Calculated properties

1. V3Mo in Cmcm, (110) surface, 14.6 Å film: r2SCAN E_vac − EF 4.05 eV
2. monoclinic Mg2V4O9(001) slab in C2/c, Mg termination above 3 O: r2SCAN E_vac − EF 2.92 eV
3. tetragonal Hf2ZrAl(001) slab in P4/mmm, ZrAl termination above 2 Hf: r2SCAN E_vac − EF 3.42 eV
4. Ni3PdSi4 in Pmm2, (010) surface, ending in half a plane of PdSi over NiSi: r2SCAN E_vac − EF 4.76 eV
5. Tm3Ni6Al2 in Im-3m, (211) surface, ending in Ni6Al2 over 2 Tm: r2SCAN E_vac − EF 4.13 eV
6. B2PSb in R3m, (11-20) surface, 10.4 Å film: PBEsol E_vac − EF 4.72 eV
7. La3Au4Sn2 in C2/m, (010) surface, 4.7 Å film: r²SCAN+SOC E_vac − EF 4.06 eV
8. orthorhombic HfFeSi2(010) slab in Immm, HfSi3 (out of HfSi4) termination above Si: r2SCAN E_vac − EF 4.50 eV